Calculated properties

Formula; Space group; Case; Functional; Electron work function [eV]
(100) Hf2Ni7 surface; C2/m; non-spin-polarized; r²SCAN; 4.20
(111) Heusler InPd2Sc surface; -; top layer a half layer of Pd, then Sc; r²SCAN; 3.61